When nickel diselenide (P-3m1, #164) (-2.4% biaxial strain in the (0001) plane) is calculated with rVV10 (remark: without LO-TO splitting), the ω_max(Γ) is 258 cm-1.
When MgNiSi (I4/mmm, #139) is calculated with r2SCAN meta-GGA, the avg. Bader charge (Mg) is 1.60 e, the avg. Bader charge (Ni) is -0.73 e and the avg. Bader charge (Si) is -0.87 e.
When Pm-3m FeRh(110) on F-43m GaSb(110) is calculated with r2SCAN+rVV10, the minimum atom–atom distance between film and substrate is 2.47 Å and the interfacial dipole is 0.46 eV.
When the (110) surface of AgInTeS (Cc) (ending in Ag over Te and, on the other side, ending in Te over In) is calculated with r2SCAN+rVV10, the γ_avg is 0.44 J/m² and the mean surface stress (f_xx + f_yy)/2 (tension positive) is 0.5 N/m.
We ran r2SCAN+rVV10 on Im-3m Na(110) on P63/mmc Nb4AlC3(0001) and found that its work of interfacial separation is 1.38 J/m², its minimum atom–atom distance between film and substrate is 3.10 Å and its contact potential difference (CPD) is -1.64 eV.
We ran PET-OMAD-S (machine-learned potential) on La2RhAl4Ge2 (I4/mmm, #139) and found that its ΔE_f is -0.79 eV per atom.
When Y2Ti2O5Se2 (I4/mmm, #139) is calculated with HSE06 + spin-orbit coupling, the Seebeck coefficient at zero doping and T = 600 K is 13 μV K⁻¹ and the Seebeck coefficient at zero doping and T = 900 K is -98 μV K⁻¹.
We ran r2SCAN meta-GGA on MnCu3 (I4/mmm, #139) and found that its unscreened plasma frequency is 6.93 eV, its √⟨v_F²⟩ is 8.52 ×10⁵ m/s, its ρλ is 9.49 ×10⁻¹⁶ Ω m², its smallest intraband plasma frequency is 6.93 eV, its maximum plasma frequency is 6.93 eV and its resistivity–mean free path product along the best axis is 8.99 ×10⁻¹⁶ Ω m².
We ran r2SCAN meta-GGA on Sc2Si (Pnma, #62) and found that its density is 3.19 g/cm3, its energy above the convex hull of competing phases is 58 meV/atom, its cohesive energy per atom is 4.90 eV per atom and its total density of states (TDOS) at E_F is 0.45 per eV per atom.
When Zr5Cu3 (P4/mmm, #123) is calculated with r2SCAN meta-GGA, the average DOS within approximately ±0.2 eV of the Fermi level is 0.783 states/eV per atom.
When Be2Cd4SeTe5 (P3m1, #156) is calculated with PET-OMat-S (machine-learned potential), the B_0 is 40 GPa.
We ran r2SCAN with HSE06 band edges on substitutional carbon on the phosphorus site in calcium monophosphide (P-62m, #189) (site 2e at 0 0 0.3) and found that its 300 K emission peak width (FWHM) for capture of a VBM hole by the -1 charge state is 0.34 eV.
We ran HSEsol on the (101) YMn2Ga4 surface (I4/mmm, #139) (8.0 Å film) and found that its average DOS within approximately ±0.2 eV of the Fermi level is 0.371 states/eV per atom, its spin polarization near the Fermi level is -14.11 % and its maximum atom-resolved spin moment is 4.375 μ_B.
When hole-type charge carriers in Li3Ga(BO3)2 (P-1, #2) is calculated with r2SCAN + spin-orbit coupling (remark: The holes are so heavy that they may hop rather than move in bands, which the calculation assumes), the thermopower at 900 K for a doping level of 1e+18 cm⁻³ is 811 μV K⁻¹, the thermopower at 900 K for a doping level of 1e+19 cm⁻³ is 612 μV K⁻¹, the thermopower at 900 K for a doping level of 1e+20 cm⁻³ is 414 μV K⁻¹ and the thermopower at 900 K for a doping level of 1e+21 cm⁻³ is 214 μV K⁻¹.
We ran r2SCAN+U on NaLaCoWO6 (P21, #4) and found that its electron effective mass m* is 6.50 m_e.
When AcSI (R-3m) is calculated with r2SCAN+rVV10, the volume per atom is 38.1 Å³/atom.